{"compound": "InP", "system": "Zn_In–Zn_In pair", "method": "HSE", "remark": "shallow levels aren't counted", "lowest stable charge state [e]": -2}
{"compound": "α-quartz SiO2", "space_group": "P3221", "system": "interstitial F", "method": "HSE", "remark": "F_i can rearrange into a lower defect; shallow levels aren't counted", "lowest stable charge state [e]": -1}
{"compound": "β-Si3N4", "space_group": "P63/m", "system": "O on N's site next to a vacancy of N", "method": "HSE", "remark": "the host may rearrange around O_N–v_N(-4); O_N–v_N(-4) may not be converged; shallow levels aren't counted", "lowest stable charge state [e]": -4}
{"compound": "CaF2", "space_group": "Fm-3m", "system": "La on Ca's site next to La on Ca's site", "method": "HSE", "remark": "the host may rearrange around La_Ca–La_Ca(-2); shallow levels aren't counted", "lowest stable charge state [e]": -2}
{"compound": "zircon-type HfSiO4", "system": "F_O–V_Hf pair", "method": "HSE", "remark": "F_O–v_Hf(-5) has rearranged away from the named sites; the host may rearrange around F_O–v_Hf(-5); F_O–v_Hf(-5) may not be converged; shallow levels aren't counted", "lowest stable charge state [e]": -5}
{"compound": "monoclinic HfO2", "space_group": "No. 14", "system": "In_Hf–Ti_Hf pair", "method": "HSE", "remark": "shallow levels aren't counted", "lowest stable charge state [e]": -3}
{"compound": "anatase TiO2", "space_group": "I41/amd", "system": "N on O's site", "method": "HSE", "remark": "shallow levels aren't counted", "lowest stable charge state [e]": -1}
{"compound": "C-type Y2O3", "system": "Si_Y–H_i pair", "method": "HSE", "remark": "Si_Y–H_i(-2) has rearranged away from the named sites; shallow levels aren't counted", "lowest stable charge state [e]": -2}
{"compound": "MgO", "system": "B_Mg–Ti_Mg pair", "method": "HSE", "remark": "B_Mg–Ti_Mg(-3) can rearrange into a lower defect; B_Mg–Ti_Mg(-3) has rearranged away from the named sites; the host may rearrange around B_Mg–Ti_Mg(-3); some electrons of B_Mg–Ti_Mg(-3) may be the host's own; B_Mg–Ti_Mg can rearrange into a lower defect; shallow levels aren't counted", "lowest stable charge state [e]": -3}
{"compound": "monoclinic ZrO2", "system": "C_O–Y_Zr pair", "method": "HSE", "remark": "shallow levels aren't counted", "lowest stable charge state [e]": -3}